Computed values

According to PBEsol, LaO3Sc (space group P21/m) has a unit-cell volume of 155.8 Å³ and a number of atoms in the cell of 10.
According to LDA, Ni2AuSn (space group Fm-3m) has a unit-cell volume of 221.6 Å³ and a number of atoms in the cell of 16.
According to PBE+D3(BJ), Mo2SeTe3 (space group P3m1) has a unit-cell volume of 137.7 Å³ and a number of formula units Z of 1.
At the MACE-MPA-0 (machine-learned potential) level, Cd2HgSe5Zn2 (space group R3m) shows a unit-cell volume (hexagonal axes) of 829.5 Å³ and a number of formula units Z of 3.